First-principles data

r²SCAN predicts that Au₃ZnGa [P2₁/m] has a shortest Au–Ga bond length of 2.61 angstrom and a shortest Au–Zn bond length of 2.61 angstrom.

r²SCAN+rVV10 gives C₂₂H₁₆N₂O₂ [P1̄] a Bader volume averaged over C sites of 9.4 Å^3, a Bader volume averaged over H sites of 6.1 Å^3, a Bader volume averaged over O sites of 16.3 Å^3 and a Bader volume averaged over N sites of 12.8 Å^3.

r²SCAN+rVV10 gives non-crystalline (Ta₂O₅)₀.₂₆₆(TiO₂)₀.₃₄₂(ZrO₂)₀.₂₆₆(HfO₂)₀.₁₂₇ (remark: a learned potential made the glass; this method failed its lab check; its conductivities tend to be low) an Allen-Feldman thermal conductivity at 100 K of 0.386 W m⁻¹ K⁻¹, an Allen-Feldman thermal conductivity at 150 K of 0.543 W m⁻¹ K⁻¹, an Allen-Feldman thermal conductivity at 200 K of 0.661 W m⁻¹ K⁻¹, an Allen-Feldman thermal conductivity at 250 K of 0.749 W m⁻¹ K⁻¹, an Allen-Feldman thermal conductivity at 400 K of 0.897 W m⁻¹ K⁻¹ and an Allen-Feldman thermal conductivity at 500 K of 0.945 W m⁻¹ K⁻¹.

HSE06+D3(BJ) gives Bi₂Sb₂S₂TeSe₃ [Cm] (remark: doubtful: it includes the strain energy of another functional's geometry) a ΔE_mix vs. Cm BiSbSTe₂ and Cm BiSbSSe₂ of -4.577 meV per atom.

r²SCAN gives NiAs-type IrSn [P63/mmc] (at 600 K) (remark: metallic, and in good metals electrons carry most of the heat; by r2SCAN, their part is 75 W/(m K) at 300 K; the lattice part leaves out scattering by electrons, so may be too high) a lattice contribution to the thermal conductivity of 3.3 W m⁻¹ K⁻¹, an isotope-pure lattice thermal conductivity (LTC) of 3.3 W m⁻¹ K⁻¹, a lattice thermal conductivity of a polycrystal with 100 nm grains of 2.7 W m⁻¹ K⁻¹, a phonon thermal diffusivity of 1.6 mm²/s, a CV/V of 2.11 MJ/(m³ K) and a Cv-weighted anharmonic phonon linewidth as % of frequency of 3.4.

HSE06 predicts that TlBi(SeO₄)₂ [R3̄] has a computed bandgap of 4.60 eV.

r²SCAN gives tungsten trioxide (WO₃) [P2₁2₁2₁] (T = 600 K) a lattice contribution to the thermal conductivity of 4.2 W m⁻¹ K⁻¹, an isotope-pure lattice thermal conductivity (LTC) of 4.2 W m⁻¹ K⁻¹, a lattice thermal conductivity of a polycrystal with 100 nm grains of 3.8 W m⁻¹ K⁻¹, a phonon thermal diffusivity of 1.5 mm²/s, a CV/V of 2.81 MJ/(m³ K) and a Cv-weighted anharmonic phonon linewidth as % of frequency of 3.9.

r²SCAN predicts that MgPtIrO₆ [P3̄1c] has a C11 of 268 GPa, a C12 of 114 GPa, a C13 of 88.8 GPa, a C33 of 141 GPa, a C44 of 67.7 GPa and a C15 of -16.3 GPa.

r²SCAN gives the TbAl₂Ge₂ (0001) surface [P3̄m1] a surface energy per unit area of 0.82 J m⁻².

HSE06+SOC gives electrons in Mo3Te2S4 [P3m1] a thermopower at 900 K for a doping level of 1e+18 cm⁻³ of -10 μV/K, a thermopower at 900 K for a doping level of 1e+19 cm⁻³ of -10 μV/K, a thermopower at 900 K for a doping level of 1e+20 cm⁻³ of -13 μV/K and a thermopower at 900 K for a doping level of 1e+21 cm⁻³ of -38 μV/K.

r²SCAN predicts that Pd3Ag3Au2 [Immm] has a plasma energy ħω_p of 5.55 eV, an rms electron group velocity at EF of 9.01 ×10⁵ m/s, a ρλ of 15.1 ×10⁻¹⁶ Ω m², a smallest principal plasma frequency of 5.15 eV, a largest intraband plasma frequency of 6.23 eV and a best-axis ρλ of 12.1 ×10⁻¹⁶ Ω m².

r²SCAN+rVV10 predicts that C₁₂H₁₃Br₂OP [Cc] has an atomic volume of 10.9 Å³/atom.